Simulation summary

Na3HoCl6 [P21/c], (001) surface, ending in NaCl over Cl, from the bulk band edges by hybrid DFT (HSE06) (remark: 4f levels left out) => E$_{vac}$ − E$_{CBM}$ 1.3 eV
triclinic C$_{26}$H$_{20}$N$_{2}$S$_{6}$ [P$\bar{1}$, no. 2] by r2SCAN+rVV10 => energy separation ΔE to the next valence band 0.54 eV
hexagonal nickel zirconium silicide Ni$_{2}$ZrSi [P6$_{3}$/mmc, no. 194] by DFT (r2SCAN) => wavelength at the reflectance minimum 660 nm, reflectivity at the dip wavelength 39 %
C49-titanium disilicide, (100) biaxial strain, ε = -1% by hybrid DFT (HSE06) => DOS within ~0.2 eV of E$_{F}$ 0.195 states/eV per atom, E$_{strained}$ − E$_{unstrained}$ 2.636 meV atom⁻¹, average in-plane stress (σ$_{xx}$ + σ$_{yy}$)/2 (tensile > 0) -3.044 GPa
rhombohedral SrCuAl$_{2}$ intermetallic [R3m, no. 160] by DFT (r2SCAN) => 3d orbital population per Cu atom (occupied states) 9.7, E$_{F}$-referenced center of mass of the occupied Cu 3d partial DOS -3.64 eV, 3p orbital population per Al atom (occupied states) 2.7, E$_{F}$-referenced center of mass of the occupied Al 3p partial DOS -2.62 eV
cubic BaPt$_{4}$Zn intermetallic [F$\bar{4}$3m, no. 216] by hybrid DFT (HSE06) => formation energy per atom -0.5 eV per atom
tetragonal TbRuAsO [P4/nmm, no. 129] by DFT (r2SCAN) => ruthenium electric field gradient (V$_{zz}$) 4.78 ×10²¹ V/m², ruthenium electric field gradient (EFG) asymmetry parameter 0.00, Ru NQCC (absolute value) 53.2 MHz, maximum ruthenium nuclear quadrupole resonance (NQR) frequency 16.0 MHz, arsenic electric field gradient (V$_{zz}$) -6.40 ×10²¹ V/m², arsenic electric field gradient (EFG) asymmetry parameter 0.00
Y6ZnBi2 [P-62m] by r2SCAN+rVV10 => total spin moment M$_{spin}$ with spin–orbit coupling (SOC) 6.12 μB per formula unit
orthorhombic MgPdZnIn intermetallic [Pmmm, no. 47] by DFT (r2SCAN) => magnesium electric field gradient (V$_{zz}$) 0.56 ×10²¹ V/m², magnesium electric field gradient (EFG) asymmetry parameter 0.05, Mg NQCC (absolute value) 2.67 MHz, maximum magnesium nuclear quadrupole resonance (NQR) frequency 0.801 MHz, palladium electric field gradient (V$_{zz}$) 1.98 ×10²¹ V/m², palladium electric field gradient (EFG) asymmetry parameter 0.11
KNaAs3 [Fmmm] by r2SCAN+rVV10 shifted to the HSE06 gap => theoretical E$_{onset}$ − E$_{g}$ 0.46 eV, direct optical absorption onset E$_{onset}$ at 10 μm⁻¹ 1.04 eV, α at 589 nm (direct transitions only) 15 per μm, ideal solar conversion efficiency of a 0.5 micron thick PV cell without phonon-assisted absorption 4.7 %
MgZn5S5Se [Cm] by hybrid DFT (HSE06) => cell length a 16.99 angstrom, cell length b 3.896 angstrom, unit-cell edge length c 7.788 angstrom
Lu3ScB8 [P6/mmm] by DFT (PBEsol) => θ$_{D}$ from elastic constants 696.3 K
HP2-silicon(IV) sulfide, phosphorus at the sulfur position (PS), Wyck. 4e, frac. coords [0.41, 0.14, 0.58] by r2SCAN with HSE06 band edges => 0–0 transition energy for hole capture starting from charge state -1 2.20 eV, Franck–Condon relaxation energy on hole trapping by the -1 charge state 0.38 eV, average vibrational quantum for hole capture by a center of charge -1 59 meV, HR factor S, lower limit (h⁺ capture, charge state -1) 6.4, classical hole capture barrier from the configuration coordinate diagram (initial charge -1) 2.19 eV, vertical emission energy for radiative hole capture by the -1 state 1.82 eV
cubic lutetium lead carbide Lu$_{3}$PbC [Pm$\bar{3}$m, no. 221] by WC => DOS within ~0.4 eV of E$_{F}$ 0.421 states/eV per atom
monoclinic indium gallium oxide In$_{7}$GaO$_{12}$ [C2/c, no. 15] by DFT (r2SCAN) => CBM effective mass 0.21 m0
ZrTe5 [Cm], electrons by r2SCAN with spin–orbit coupling (remark: The undoped crystal's own electrons and holes change the coefficient by 10 μV/K or more up to 10¹⁸ per cm³ at 300 K, up to 10¹⁹ at 600 K and up to 10²⁰ at 900 K, and the second set's often at heavier doping and lower temperature too. Those values, of which some even have their sign reversed, hang on the gap, and on giving electrons and holes the same relaxation time. r2SCAN usually makes a gap too narrow. HSE06 gives these bands a gap of 0.29 eV) => maximum PF/τ at 300 K 11 ×10¹⁰ W/(m K² s), maximum PF/τ at 600 K 37 ×10¹⁰ W/(m K² s), maximum PF/τ at 900 K 59 ×10¹⁰ W/(m K² s)
monoclinic platinum selenide PtSe$_{4}$ [P2$_{1}$/c, no. 14] by HSE06 with spin–orbit coupling => intrinsic thermopower at 300 K -7 uV/K, intrinsic thermopower at 600 K -14 uV/K, intrinsic thermopower at 900 K -13 uV/K
monoclinic dysprosium aluminum silicide Dy$_{2}$Al$_{3}$Si$_{2}$ [C2/m, no. 12], (010)-oriented surface, outermost layer Dy$_{2}$Al$_{3}$Si$_{2}$, subsurface Dy$_{2}$Al$_{3}$Si$_{2}$ by DFT (r2SCAN) => outward displacement of the outermost Dy atoms relative to the slab centre 0.03 angstrom, outward displacement of the outermost Si atoms relative to the slab centre 0.14 angstrom
trigonal InSiSe$_{3}$ [P$\bar{3}$1m, no. 162] by r2SCAN+rVV10 => energy of exfoliation 16.3 meV Å⁻², E$_{exf}$ 60 meV atom⁻¹, interlayer binding energy for an energetically more favourable stacking 16.5 meV Å⁻², monolayer ionization energy 6.22 eV
triclinic RaS$_{2}$O$_{7}$ [P$\bar{1}$, no. 2] by DFT (r2SCAN) => theoretical smallest direct gap 6.10 eV, theoretical electronic band gap E$_{g}$ with SOC included 6.06 eV
trigonal strontium zinc palladium fluoride SrZnPdF$_{6}$ [P312, no. 149] by DFT (r2SCAN) => 11 component of the elastic stiffness tensor in Voigt notation 106 GPa, 12 component of the elastic stiffness tensor in Voigt notation 68.1 GPa, 13 component of the elastic stiffness tensor in Voigt notation 59.7 GPa, 33 component of the elastic stiffness tensor in Voigt notation 73.6 GPa, 44 component of the elastic stiffness tensor in Voigt notation 34.8 GPa, 15 component of the elastic stiffness tensor in Voigt notation -7.8 GPa
triclinic TiNbSbO$_{6}$ [P$\bar{1}$, no. 2], conduction-band electrons by HSE06 with spin–orbit coupling => thermoelectric power at 600 K and a carrier density of 1e+18 cm⁻³ -815 uV/K, thermoelectric power at 600 K and a carrier density of 1e+19 cm⁻³ -616 uV/K, thermoelectric power at 600 K and a carrier density of 1e+20 cm⁻³ -418 uV/K, thermoelectric power at 600 K and a carrier density of 1e+21 cm⁻³ -218 uV/K
Lu2Al2GaN5 [R-3m], -3.6% uniaxial strain along [1-100], other dimensions held by DFT (PBEsol) => lowest zone-center optical phonon frequency (negative if imaginary) 60.33 1/cm, average ε$_{∞}$ 8.099, static refractive index n(0) averaged over directions 2.846
B-terminated TiB$_{2}$(0001)–Zn(0001) interface by r2SCAN+rVV10 => interface separation energy 2.59 J/m², adhesion work (no more than twice the surface energy of the metal) 1.15 J/m², contact angle θ 0 °, metal–substrate distance 2.04 angstrom
Ca4Mn4O11 [P21] by r2SCAN+U shifted to the HSE06 gap => theoretical E$_{onset}$ − E$_{g}$ 0.11 eV, direct optical absorption onset E$_{onset}$ at 10 μm⁻¹ 2.88 eV, α at 589 nm (direct transitions only) 0.00 per μm, ideal solar conversion efficiency of a 0.5 micron thick PV cell without phonon-assisted absorption 10.8 %
rhombohedral Y$_{3}$Mn$_{2}$Co$_{7}$ intermetallic [R$\bar{3}$m, no. 166] by r2SCAN with spin–orbit coupling => spin magnetization μ₀M 0.98 T
CaLaPTe [R3m] by r2SCAN+rVV10 and r2SCAN => electron Fröhlich parameter α$_{e}$ 0.901, stabilisation energy of the electron polaron 28 meV, e⁻ polaron eff. mass 0.47 m0, hole Fröhlich parameter α$_{h}$ 0.926, polaron binding energy E$_{p}$ (holes) 28 meV, m$_{pol}$ (holes) 0.59 m0
monoclinic cesium mercury tin sulfide Cs$_{2}$HgSnS$_{4}$ [C2/c, no. 15] by r2SCAN+rVV10 => ρ 4.66 g/cm3, energy above the convex hull of competing phases -11 meV atom⁻¹
rhombohedral BiAsTeSe$_{2}$ [R3m, no. 160], p-type transport by HSE06 with spin–orbit coupling => thermoelectric power at 900 K and a carrier density of 1e+19 cm⁻³ 202 uV/K, thermoelectric power at 900 K and a carrier density of 1e+20 cm⁻³ 274 uV/K, thermoelectric power at 900 K and a carrier density of 1e+21 cm⁻³ 122 uV/K
Na2CeNpBr8 [P-1] by r2SCAN+U => E above hull 41 meV atom⁻¹, ρ 4.21 g/cm3
Pb2NiN2 [Fmmm] by DFT (LDA) => net magnetic moment μ 0.0 μB/atom
amorphous hafnium strontium oxynitride (Hf$_{0.75}$Sr$_{0.25}$O$_{1.317}$N$_{0.289}$) by DFT (r2SCAN) (remark: a learned potential made the glass) => static dielectric constant 18.538